Within r2SCAN+U, RbGdW$_2$O$_8$ (C2/c) is found to have a volume of the unit cell of 653.3 Å³, a number of atoms in the cell of 48 and a volume per atom of 13.61 Å³.
Within PBEsol, Mg$_3$LaZr$_2$ (P4/mmm) is found to have a unit cell volume (6 atoms) of 141.1 Å³.
Pb$_4$Ga$_4$GeS$_{12}$ (P-42$_1$c) was studied in revPBE+D3, where its cell volume equals 950.9 Å³ and its number of formula units Z equals 2.
cassiterite (SnO$_2$) was studied in LAK, where its unit cell volume equals 73.40 Å³ and its number of formula units Z equals 2.
Within SevenNet-0 (machine-learned potential), BaPbTi2O6 (Amm2) is found to have a conventional cell volume (20 atoms) of 266.0 Å³.
BiSb7Te12 (R3m) was studied in PET-OMat-S+D3(BJ) (machine-learned potential), where its cell volume (hexagonal axes) equals 1932 Å³, its number of formula units Z equals 3 and its volume per atom equals 32.20 Å³.
ordered Sr$_2$ZnSb$_{0.5}$As$_{0.5}$Bi (Cm) was studied in PBE0, where its unit cell volume equals 650.5 Å³ and its number of atoms in the cell equals 20.
YLuInSc$_3$Pd$_6$ (Imm2) was studied in r2SCAN, where its unit-cell volume equals 448.8 Å³ and its number of formula units Z equals 2.
Zr$_2$TiS$_3$H$_3$Br$_3$ (Cm) was studied in PET-OMat-S+D3(BJ) (machine-learned potential), where its volume of the conventional unit cell (Z = 2) equals 400.3 Å³.
Within HSE06, PdSeO$_4$ (C2/c) is found to have a unit-cell volume (Z = 4) of 390.0 Å³.
ordered SnS$_{1.5}$Te$_{0.5}$ (Imm2) was studied in PET-MAD-S 1.6 (machine-learned potential), where its conventional cell volume (24 atoms) equals 628.3 Å³.
Within PBE, B2PN (P-4m2) is found to have a unit cell volume (4 atoms) of 35.07 Å³.
Cs$_2$Sr$_2$PBi (P4mm) was studied in r2SCAN, where its unit-cell volume equals 267.7 Å³ and its number of atoms in the cell equals 6.
MoCoSi (F-43m) was studied in WC, where its unit-cell volume equals 166.9 Å³ and its number of formula units Z equals 4.
PbTiO2 (P2/c) was studied in r2SCAN+U+rVV10, where its unit cell volume equals 1238 Å³ and its number of atoms in the cell equals 80.
Within WC, Pb3VN3 (Cmcm) is found to have a cell volume V of 513.4 Å³, a number of atoms in the cell of 28 and a volume per atom of 18.33 Å³.
γ′-Fe$_4$N (Pm-3m) was studied in vdW-DF2, where its volume of the unit cell equals 58.50 Å³ and its number of atoms in the cell equals 5.
Within PET-OMAD-S (machine-learned potential), MgZn$_2$Te$_3$ (Imm2) is found to have a conventional cell volume of 356.5 Å³ and a number of formula units Z of 2.
Pd$_2$AgBi (Fm-3m) was studied in PET-OMAD-S (machine-learned potential), where its cell volume V equals 281.9 Å³ and its number of atoms in the cell equals 16.
Within CHGNet 0.3.0+D3(BJ) (machine-learned potential), SnO (Pmn2$_1$) is found to have a unit cell volume of 74.58 Å³, a number of formula units Z of 2 and a volume per atom of 18.65 Å³.
Within PBEsol, MnCo2Ge (Fm-3m) is found to have a conventional cell volume of 180.6 Å³ and a number of formula units Z of 4.
Within HSE06+D3, CuCN (R3m) (remark: doubtful: it relaxed to a cell whose proportions differ from the given one's by over 8%) is found to have a volume of the conventional unit cell (hexagonal axes) of 166.6 Å³ and a number of atoms in the cell of 9.
Within r2SCAN, YThN2 (P4/mmm) is found to have a volume of the conventional unit cell (4 atoms) of 64.44 Å³.
Within r2SCAN, LiNi$_2$ScO$_4$ (Cmmm) is found to have a unit-cell volume (Z = 2) of 149.8 Å³.
Within vdW-DF2, Nb$_3$CN$_2$ (Amm2) is found to have a cell volume (12 atoms) of 150.2 Å³.
Within r2SCAN, Ti$_4$C$_2$GeCd (P-6m2) is found to have a volume of the conventional unit cell (8 atoms) of 112.8 Å³ and a volume per atom of 14.11 Å³.
Ta$_3$In (P4/mmm) was studied in r2SCAN+rVV10+SOC, where its cell volume equals 73.95 Å³, its number of formula units Z equals 1 and its volume per atom equals 18.49 Å³.
Mg$_3$SeTe$_2$ (Cc) was studied in r2SCAN, where its cell volume V (Z = 4) equals 746.0 Å³.
Within HSE06, Ta$_3$O$_8$ (Pmma) is found to have a unit cell volume of 589.3 Å³, a number of formula units Z of 4 and a volume per atom of 13.39 Å³.
Within PBEsol, NiZn$_3$ (P4/mmm) is found to have a unit-cell volume of 50.82 Å³ and a number of atoms in the cell of 4.
Within r2SCAN, CaAsO3 (R-3) is found to have a cell volume V (hexagonal axes) of 345.7 Å³ and a number of formula units Z of 6.
Within r2SCAN+rVV10, Cu$_5$TeS$_4$ (P-3m1) is found to have a volume of the unit cell of 357.4 Å³ and a number of formula units Z of 2.